Simulation summary

AgC4N3 (Ima2) by r²SCAN+D4 => unit cell volume (Z = 4) 481.6 Å³
Sc2FeTl4Sn2 (I4/mmm) by HSE06 (remark: doubtful: it relaxed to a cell whose proportions differ from the given one's by over 8%) => unit cell volume 450.2 Å³, number of atoms in the cell 18
SrPd4Au8 (I4/mmm) by r2SCAN => unit cell volume (Z = 2) 477.9 Å³
HfLu2BaO6 (R3) by r2SCAN => unit cell volume (hexagonal axes, Z = 3) 428.4 Å³
Fe2BP3O12 (P6_3/m) by PBE+U => unit cell volume (Z = 2) 434.9 Å³
Ag2ScNaAs2 (P-62m) by PET-MAD-S 1.6 (machine-learned potential) => unit cell volume (18 atoms) 355.8 Å³, volume per atom 19.77 Å³
rutile ruthenium dioxide by PBEsol => unit cell volume 61.71 Å³, number of formula units Z 2, volume per atom 10.29 Å³
alpha-NaVO3 (C2/c) by vdW-DF3-opt2 => unit cell volume 557.2 Å³, number of formula units Z 8, volume per atom 13.93 Å³
Al6GaSb4As3 (R3m) by LDA => unit cell volume (hexagonal axes) 1077 Å³, number of atoms in the cell 42
ordered Sn0.25Si0.25Ge0.5 (P3m1) by PET-OMat-S (machine-learned potential) => unit cell volume (8 atoms) 206.6 Å³
CsPN2 (Fd-3m) by r2SCAN => unit cell volume (32 atoms) 442.3 Å³
CaRhO6Br (P312) by CHGNet 0.3.0 (machine-learned potential) => unit cell volume 119.1 Å³, number of formula units Z 1, volume per atom 13.24 Å³
spinel zinc cobaltite by vdW-DF3-opt2 => unit cell volume (Z = 8) 529.8 Å³
ZnCu2GeS2Te2 (Fmm2) by PET-MAD-S 1.6 (machine-learned potential) => unit cell volume (32 atoms) 725.4 Å³
eta-Ni3Ti by r2SCAN => unit cell volume (Z = 4) 182.1 Å³, volume per atom 11.38 Å³
PtNiCo2Hf4 (Pm) by PBEsol => unit cell volume 129.0 Å³, number of atoms in the cell 8
SnK2H6 (P-3m1) by r²SCAN+D3(BJ) => unit cell volume (9 atoms) 124.6 Å³
KGeP (R3m) by PET-OMat-S (machine-learned potential) => unit cell volume (hexagonal axes) 234.1 Å³, number of formula units Z 3
Na4I3F (Pm-3m) by PBEsol => unit cell volume 236.2 Å³, number of formula units Z 1, volume per atom 29.53 Å³
Zn3CdCaSe5 (Imm2) by r²SCAN+rVV10 => unit cell volume (Z = 2) 514.7 Å³
GeC7 (P-43m) by PBE => unit cell volume 58.11 Å³, number of formula units Z 1
rutile tin dioxide by WC => unit cell volume (6 atoms) 72.67 Å³
ZnFe (P4/mmm) by r2SCAN => unit cell volume 24.98 Å³, number of atoms in the cell 2, volume per atom 12.49 Å³
Al3InP2O10 (P1) by SevenNet-l3i5+D3(BJ) (machine-learned potential) => unit cell volume 166.9 Å³, number of atoms in the cell 16
Ga4InP4Sb (R3m) by PBEsol => unit cell volume (hexagonal axes) 682.2 Å³, number of formula units Z 3, volume per atom 22.74 Å³
ordered LaI2.5Br0.5 (Amm2) by r²SCAN+D3(BJ) => unit cell volume 615.6 Å³, number of atoms in the cell 16, volume per atom 38.47 Å³
AlCdCu2Te4 (Fmm2) by r2SCAN => unit cell volume 913.9 Å³, number of atoms in the cell 32
face-centered cubic magnesium by PET-OMat-S (machine-learned potential) => unit cell volume 91.40 Å³, number of atoms in the cell 4
Ba2Cr5O10 (C2/m) by r2SCAN => unit cell volume 462.4 Å³, number of atoms in the cell 34
ZnBeSeTe (R3m) by PET-MAD-S 1.6 (machine-learned potential) => unit cell volume (hexagonal axes, Z = 3) 271.9 Å³
CoH3AsO6 (P2_1) by r²SCAN+rVV10 => unit cell volume (22 atoms) 185.7 Å³
TiCeO3Br (C2/m) by r²SCAN+U => unit cell volume (24 atoms) 414.2 Å³